Calculated properties

Crystal	Space group	Method	Unit cell volume (hexagonal axes, 9 atoms) [Å³]	Volume per atom [Å³]
COS	R3m	r2SCAN+rVV10	182.4	20.27